DFT results

DFT-r2SCAN predicts that Ag₇SeS₂F₂ [Imm2, orthorhombic] has a formation energy relative to the convex hull of 77 meV per atom, a cohesion energy of 2.94 eV atom⁻¹, a D(E_F) of 0.27 per eV per atom, a band value of the electronic specific heat coefficient of 7.6 mJ/(mol K²) and a crystallographic density D_x of 6.46 g/cm³.
DFT-r2SCAN gives LaGaGe [P3m1, trigonal] a formation energy relative to the convex hull of 0.0 meV per atom, a cohesion energy of 4.41 eV atom⁻¹, a D(E_F) of 0.17 per eV per atom, a band value of the electronic specific heat coefficient of 1.17 mJ/(mol K²) and a crystallographic density D_x of 6.56 g/cm³.
PBEsol+DMFT predicts that Co₈Cu [I4/mmm, tetragonal] has a Sommerfeld coefficient γ of 167.67 mJ/(mol K²).
PBEsol+DMFT predicts that RhCuSe₄(100) surface [P2/m, monoclinic] (4.8 Å thick layer) has a Sommerfeld coefficient γ of 8.496 mJ/(mol K²).
DFT-r2SCAN gives Ba₃AgAu₂ [Cmmm, orthorhombic] a formation energy relative to the convex hull of 33 meV per atom, a cohesion energy of 3.22 eV atom⁻¹, a D(E_F) of 0.87 per eV per atom, a band value of the electronic specific heat coefficient of 12.36 mJ/(mol K²), a crystallographic density D_x of 7.84 g/cm³ and a ΔH_f (incl. SOC) of -0.577 eV atom⁻¹.
r2SCAN+rVV10 predicts that BaBiCuSe₃ [P2₁/m, monoclinic] has a phonon entropy at 50 K of 46.8 J/(mol K), a phonon entropy at 100 K of 117.0 J/(mol K), a phonon entropy at 200 K of 210.0 J/(mol K), a phonon entropy at 298 K of 267.6 J/(mol K), a phonon entropy at 600 K of 370.8 J/(mol K) and a phonon entropy at 1000 K of 447.0 J/(mol K).
PBEsol+DMFT gives ReCrB2 [Amm2] a Sommerfeld coefficient γ of 7.340 mJ/(mol K²).
DFT-r2SCAN predicts that ScZrCu4Ga2 [P-6m2] has a formation energy relative to the convex hull of 22 meV per atom, a cohesion energy of 4.26 eV atom⁻¹, a D(E_F) of 0.35 per eV per atom, a band value of the electronic specific heat coefficient of 6.64 mJ/(mol K²) and a crystallographic density D_x of 7.27 g/cm³.
PBEsol+DMFT predicts that Pt₇Ni [Fm-3m, cubic] (+2% (001) biaxial strain, out-of-plane dimension fixed) has a Sommerfeld coefficient γ of 32.096 mJ/(mol K²).
PBEsol+DMFT gives Ni5Sn [Cmmm] a Sommerfeld coefficient γ of 31.056 mJ/(mol K²).
PET-MAD, harmonic, on a structure that the potential relaxed and DFT didn't predicts that RhZrTe4 [Pmn21] has an ω_upper/ω_lower of the lowest phonon gap (MLIP, 1 if none) of 1.05, a zero-point vibrational energy (ZPVE) from a machine-learning interatomic potential of 23.2 meV per atom and a vibrational entropy at 298 K from a machine-learning potential of 244.2 J/(mol K).
PBEsol+DMFT predicts that Nb2Co3Zn2 [R-3m] has a Sommerfeld coefficient γ of 20.139 mJ/(mol K²).
DFT-r2SCAN gives La₂CrO₂Se₂ [P-1, triclinic] a molar heat capacity at constant volume at 50 K of 51.8 J/(mol K), a molar heat capacity at constant volume at 100 K of 100.1 J/(mol K), a molar heat capacity at constant volume at 200 K of 141.4 J/(mol K), a molar heat capacity at constant volume at 298 K of 156.8 J/(mol K), a molar heat capacity at constant volume at 600 K of 169.4 J/(mol K) and a molar heat capacity at constant volume at 1000 K of 172.9 J/(mol K).
r2SCAN, harmonic, at constant volume predicts that Hf₂₆Nb₂Mo₄C₁₉N₁₃ [P4/mmm, tetragonal] has a lattice specific heat at 298 K in the harmonic approximation (r2SCAN) of 1210 J/(mol K).
r2SCAN+rVV10 predicts that CaLa₂Bi₃ [Immm, orthorhombic] has a formation energy relative to the convex hull of 82 meV per atom, a cohesion energy of 4.15 eV atom⁻¹, a D(E_F) of 0.73 per eV per atom, a band value of the electronic specific heat coefficient of 10.32 mJ/(mol K²), a crystallographic density D_x of 7.32 g/cm³ and a ΔH_f (incl. SOC) of -1.134 eV atom⁻¹.
PBEsol+DMFT predicts that HfCoPt₂(100) surface [I4/mmm, tetragonal] (7.8 Å thick layer) has a Sommerfeld coefficient γ of 14.248 mJ/(mol K²).
DFT-r2SCAN gives Zr₄FeCoAs₂ [Pm, monoclinic] a formation energy relative to the convex hull of 99 meV per atom, a cohesion energy of 5.49 eV atom⁻¹, a D(E_F) of 0.54 per eV per atom, a band value of the electronic specific heat coefficient of 10.24 mJ/(mol K²) and a crystallographic density D_x of 7.31 g/cm³.
DFT-r2SCAN predicts that Sc2Ni5AlB2 [P4/mbm] has a formation energy relative to the convex hull of 52 meV per atom, a cohesion energy of 5.29 eV atom⁻¹, a D(E_F) of 0.70 per eV per atom, a band value of the electronic specific heat coefficient of 16.4 mJ/(mol K²) and a crystallographic density D_x of 6.23 g/cm³.
r2SCAN+rVV10, harmonic gives Ba2Ag2HfSe5 [C2/m] a maximum phonon frequency (dispersion-corrected r2SCAN) of 212 cm-1, a harmonic vibrational entropy at 298 K from r2SCAN of 444 J/(mol K) and a max. imag. phonon freq. (r2SCAN, listed as negative, 0 if none) of 0 cm-1.
DFT-r2SCAN gives Ag₂Zn₂Ga₃ [C2/m, monoclinic] a formation energy relative to the convex hull of 100 meV per atom, a cohesion energy of 2.39 eV atom⁻¹, a D(E_F) of 0.26 per eV per atom, a band value of the electronic specific heat coefficient of 4.27 mJ/(mol K²) and a crystallographic density D_x of 7.89 g/cm³.
r2SCAN+U predicts that Li₂UBr₆ [C2/m, monoclinic] has a molar heat capacity at constant volume at 50 K of 114.3 J/(mol K), a molar heat capacity at constant volume at 100 K of 173.7 J/(mol K), a molar heat capacity at constant volume at 200 K of 207.9 J/(mol K), a molar heat capacity at constant volume at 298 K of 216.9 J/(mol K), a molar heat capacity at constant volume at 600 K of 222.3 J/(mol K) and a molar heat capacity at constant volume at 1000 K of 224.1 J/(mol K).
r2SCAN+rVV10 predicts that PtBi₃ [P2₁/m, monoclinic] has a formation energy relative to the convex hull of 107 meV per atom, a cohesion energy of 3.54 eV atom⁻¹, a D(E_F) of 0.40 per eV per atom, a band value of the electronic specific heat coefficient of 3.76 mJ/(mol K²), a crystallographic density D_x of 12.3 g/cm³ and a ΔH_f (incl. SOC) of -0.042 eV atom⁻¹.
DFT-r2SCAN predicts that Zr₆CuSn₂ [P-62m, hexagonal] has a formation energy relative to the convex hull of 12 meV per atom, a cohesion energy of 5.36 eV atom⁻¹, a D(E_F) of 0.86 per eV per atom, a band value of the electronic specific heat coefficient of 18.18 mJ/(mol K²), a crystallographic density D_x of 7.17 g/cm³ and a ΔH_f (incl. SOC) of -0.408 eV atom⁻¹.
PET-OMAD-S (machine-learned potential) gives CaBe₂N₂ [I4/mcm, tetragonal] an entropy (298.15 K) of 67.45 J/(mol K).
DFT-r2SCAN gives orthorhombic MnNiSi a formation energy relative to the convex hull of 0.0 meV per atom, a cohesion energy of 4.71 eV atom⁻¹, a D(E_F) of 0.24 per eV per atom, a band value of the electronic specific heat coefficient of 1.71 mJ/(mol K²) and a crystallographic density D_x of 6.55 g/cm³.
r2SCAN+rVV10 predicts that Rb₂PbTh₂Te₆ [C2/m, monoclinic] has a phonon entropy at 50 K of 126 J/(mol K), a phonon entropy at 100 K of 273 J/(mol K), a phonon entropy at 200 K of 450 J/(mol K), a phonon entropy at 298 K of 557 J/(mol K), a phonon entropy at 600 K of 747 J/(mol K) and a phonon entropy at 1000 K of 887 J/(mol K).
DFT-r2SCAN predicts that HfZr₂Fe₄As₄ [Pm, monoclinic] has a formation energy relative to the convex hull of 95 meV per atom, a cohesion energy of 4.98 eV atom⁻¹, a D(E_F) of 0.28 per eV per atom, a band value of the electronic specific heat coefficient of 7.3 mJ/(mol K²), a crystallographic density D_x of 7.96 g/cm³ and a ΔH_f (incl. SOC) of -0.624 eV atom⁻¹.
DFT-r2SCAN gives LaCu9Al2 [I41/amd] a formation energy relative to the convex hull of 33 meV per atom, a cohesion energy of 4.04 eV atom⁻¹, a D(E_F) of 0.50 per eV per atom, a band value of the electronic specific heat coefficient of 14.2 mJ/(mol K²) and a crystallographic density D_x of 7.49 g/cm³.
DFT-r2SCAN gives Ni₃In₇ in which zinc replaces 2 of 6 nickel atoms a relative formation volume ΔV_f/V_elements of -6.48 %, a formation energy relative to the pure elements of -0.0924 eV/atom and an energy relative to competing phases of 0.038 eV/atom.
r2SCAN+rVV10 predicts that non-crystalline Si₀.₁₆B₀.₃₆N₀.₂₇H₀.₂₁ (density 2.786 g/cm³) (remark: a learned potential made the glass; the glass is under strong stress) has a phonon contribution to the entropy at 300 K of 0.843 k_B per atom and an energy of zero-point motion of 157 meV per atom.
DFT-r2SCAN predicts that NbAu₃Zn₂ [P4/mmm, tetragonal] has a formation energy relative to the convex hull of 10 meV per atom, a cohesion energy of 3.48 eV atom⁻¹, a D(E_F) of 0.37 per eV per atom, a band value of the electronic specific heat coefficient of 5.22 mJ/(mol K²), a crystallographic density D_x of 13.88 g/cm³ and a ΔH_f (incl. SOC) of -0.223 eV atom⁻¹.
PBEsol+DMFT predicts that NbIr [P4/mmm, tetragonal] (+2% [001] uniaxial strain) has a Sommerfeld coefficient γ of 4.404 mJ/(mol K²).